According to r2SCAN, tetragonal Ti$_5$NbBi$_2$ in I4/mmm, no. 139 has an energy of formation of -0.15 eV/atom.

According to r2SCAN, tetragonal MnFe$_3$N$_4$ in I$\bar{4}$2m, no. 121 has an energy of formation of -0.21 eV/atom.

At the r2SCAN+rVV10 level, orthorhombic RbTl$_2$TaTe$_4$ in I222, no. 23 shows an energy of formation of -0.48 eV/atom.

At the r2SCAN level, Ba7ScHf6O20(OH) in P1 shows an energy of formation of -3.52 eV/atom.

According to rev-vdW-DF2, trigonal AlInSi$_2$O$_6$ in P312, no. 149 has an energy of formation of -2.01 eV/atom.

At the r2SCAN+U level, monoclinic Sr$_2$CrNbO$_6$ in C2/m, no. 12 shows an energy of formation of -3.14 eV/atom.

At the r2SCAN+SOC level, orthorhombic Ta$_3$Ga$_2$B$_2$ in Immm, no. 71 shows an energy of formation of -0.26 eV/atom.

At the r2SCAN level, orthorhombic Sr$_3$Lu$_2$Fe$_2$Nb$_2$As$_2$N$_6$S in Immm, no. 71 shows an energy of formation of -1.33 eV/atom.

According to HSE06, trigonal ZrPd$_2$P$_2$ in P$\bar{3}$m1, no. 164 has an energy of formation of -0.96 eV/atom.

According to r2SCAN, orthorhombic BaSnSb$_2$S$_6$ in Pmn2$_1$, no. 31 has an energy of formation of -0.72 eV/atom.

According to r2SCAN+rVV10, tetragonal MgBeTe$_2$ in I$\bar{4}$2d, no. 122 has an energy of formation of -0.71 eV/atom.

According to r2SCAN+rVV10, InAl3PSb3 in R3m has an energy of formation of -0.28 eV/atom.